Computed values

At the RPBE level, the (111) surface plane of cubic ZrFe₄Al (space group F4̄3m) shows an oxygen adsorption energy calculated with the RPBE functional of -1.223 eV.
At the RPBE level, the (0001) surface of SrNi3Ge2 (space group P63/mmc) shows an oxygen adsorption energy calculated with the RPBE functional of -1.168 eV.